Li4PbCu3F12 in Im-3 by r2SCAN => m*_DOS (electrons) 39 mₑ, Nc at room temperature 6e+21 per cm³, splitting between the lowest CB and the next like-spin CB 0.00 eV, E_CBM(opposite spin) − E_CBM 3.49 eV, effective hole mass 3.0 mₑ, hole density-of-states effective mass 1.8 mₑ
Mn4FePtNi4 in P4mm, +1.6% biaxial strain in the (001) plane, other dimensions held by PBEsol => total magnetic moment per atom 1.97 Bohr magnetons per atom
breithauptite (NiSb) in P6₃/mmc by r2SCAN => ħω_max 33 meV
Sc₆P₅Cl in C2/m by r2SCAN => product of resistivity and electron mean free path along the least favourable axis 23.5 ×10⁻¹⁶ Ω m²
a-Zr₀.₇₁Ta₀.₂₉O₂.₁₅ by r²SCAN+rVV10 (remark: a learned potential made the glass; this method failed its lab check; its conductivities tend to be low) => Allen–Feldman thermal conductivity κAF at room temperature 0.910 W m⁻¹ K⁻¹, thermal diffusivity κ/(ρc) at room temperature 0.375 mm²/s
YbAl2Si2 in P-3m1 by r2SCAN => nearest-neighbour bond length d(Al–Si) 2.50 Å, nearest-neighbour bond length d(Yb–Si) 2.96 Å
RbCdUBr₆ in P-31c by r²SCAN+U => electric field gradient Vzz at Br -11.8 ×10²¹ V/m², asymmetry parameter of the electric field gradient at Br 0.84, absolute value of eQV_zz/h at the bromine nucleus 87.9 MHz, highest Br NQR frequency 48.9 MHz
Mn₅Pt in P-62m by PBEsol => electronic density of states near the Fermi level (within about 0.2 eV) 1.225 states/eV per atom, modulus of rigidity (Hill average) 152.8 GPa, aggregate Young's modulus Y (VRH) 394.1 GPa, C11 497.8 GPa, C12 244.4 GPa, C13 182.8 GPa
SnZrSe3Te in P3m1 by HSE06 => calculated band gap 0.00 eV
MgInVCl₆ in C2 by r²SCAN+U+rVV10 => energy above the convex hull 97 meV per atom, ρ 2.83 g/cc
CaSc₃(BO₃)₄ in R32 by r2SCAN => average net Bader charge per Ca atom 1.68 e, average net Bader charge per Sc atom 2.18 e, average net Bader charge per B atom 2.43 e, average net Bader charge per O atom -1.49 e
Ra₂SrBr₆ in P-62m by AM05 => cell volume per atom 33.6 Å^3/atom
TiNF in Pmmn, at 300 K by r²SCAN+rVV10 => lattice contribution to the thermal conductivity 10 W m⁻¹ K⁻¹, isotope-pure lattice thermal conductivity (LTC) 11 W m⁻¹ K⁻¹, lattice thermal conductivity at a crystallite size of 100 nm 7.5 W m⁻¹ K⁻¹, lattice thermal diffusivity (D_lat) 3.8 mm²/s, constant-volume heat capacity 2.74 MJ/(m³ K), heat-capacity-weighted anharmonic phonon linewidth as a percentage of frequency 3.7
Sr₆InRu₂O₁₂ in C2/m by r2SCAN (remark: has imaginary modes; without LO-TO splitting) => highest phonon wavenumber at q = 0 (without LO–TO splitting) 792 cm-1
Sr₂CoN₂ in I4/mmm by r2SCAN => electric field gradient Vzz at Sr 6.79 ×10²¹ V/m², asymmetry parameter of the electric field gradient at Sr 0.06, absolute value of eQV_zz/h at the strontium nucleus 50.1 MHz, highest Sr NQR frequency 8.34 MHz, electric field gradient Vzz at Co -25.9 ×10²¹ V/m², asymmetry parameter of the electric field gradient at Co 0.04
Mn₂Pd₃Al in P4mm, spins alternating (110) planes by MS-PBEl (remark: doubtful: it includes the strain energy of another functional's geometry) => ΔE vs. FM start 42.22 meV per Mn atom